When Na1 Rb1 S2 Zn1 (C2/c) is calculated with r²SCAN+rVV10, the CBM effective mass is 0.29 m0.
When Mg6PtAg (R-3m) is calculated with DFT (r2SCAN) (remark: metallic, and in good metals electrons carry most of the heat), the B/G is 2.35, the speed of sound (longitudinal) is 4.53 km s⁻¹, the v_t is 2.36 km s⁻¹, the v_m is 2.64 km s⁻¹, the Debye temperature is 298 K and the κ_ph,min is 0.74 W/(m K).